Task: estimate the r2SCAN meta-GGA result for K2NiF4-type K2MnF4.
Answer: volume of the unit cell (14 atoms) 228.9 Å³ and volume per atom 16.35 Å³

Q: What does r2SCAN meta-GGA give for SrAl2Te4 (space group P4/nbm, tetragonal)?
A: The volume of the unit cell (14 atoms) is 473.4 Å³.

Q: What does DFT (PBEsol) give for FeNi7 (space group Fm-3m, cubic)?
A: The volume of the unit cell (32 atoms) is 335.6 Å³.

Q: What does r2SCAN meta-GGA give for RbLaTe4 (space group P4/nbm, tetragonal)?
A: The volume of the unit cell (12 atoms) is 459.8 Å³ and the volume per atom is 38.32 Å³.

Task: estimate the r2SCAN meta-GGA result for AgHg3SbO6 (space group R-3c, rhombohedral).
Answer: volume of the unit cell (hexagonal axes, Z = 6) 1016 Å³

Task: estimate the r2SCAN meta-GGA result for Yb2Sn (space group P63/mmc).
Answer: volume of the unit cell 168.0 Å³ and number of atoms in the cell 6

Q: What does DFT (PBEsol) give for Sr4CdInSnSi (space group Cm, monoclinic)?
A: The volume of the unit cell is 1042 Å³ and the number of atoms in the cell is 32.

Task: estimate the r2SCAN meta-GGA result for Cs2In2As2O (space group C2/m, monoclinic).
Answer: volume of the unit cell 423.2 Å³ and number of formula units Z 2

Task: estimate the r2SCAN meta-GGA result for MgHgGe2As3P (space group P1).
Answer: volume of the unit cell 193.8 Å³ and number of formula units Z 1

Q: What does r²SCAN+rVV10 give for ZrCoSi (space group P4/nmm, tetragonal)?
A: The volume of the unit cell is 88.80 Å³, the number of atoms in the cell is 6 and the volume per atom is 14.80 Å³.

Task: estimate the Stillinger-Weber (force field) result for Cd2Zn3STe4 (space group R3m).
Answer: volume of the unit cell (hexagonal axes) 852.8 Å³, number of atoms in the cell 30 and volume per atom 28.43 Å³

Q: What does rVV10 give for Na2CdSnTe4 (space group I-4, tetragonal)?
A: The volume of the unit cell (16 atoms) is 619.5 Å³.

Q: What does PET-MAD-S 1.6 (machine-learned potential) give for Zr3WO8 (space group P1, triclinic)?
A: The volume of the unit cell (12 atoms) is 136.3 Å³.

Task: estimate the MACE-MPA-0 (machine-learned potential) result for Mg2InNbO6 (space group R3).
Answer: volume of the unit cell (hexagonal axes, 30 atoms) 350.7 Å³

Task: estimate the PET-OMAD-S (machine-learned potential) result for CdHgZn2Te4 (space group P-42m, tetragonal).
Answer: volume of the unit cell 248.7 Å³ and number of atoms in the cell 8

Q: What does r²SCAN+rVV10 give for TaNbB2O8 (space group I-4m2)?
A: The volume of the unit cell (24 atoms) is 211.4 Å³.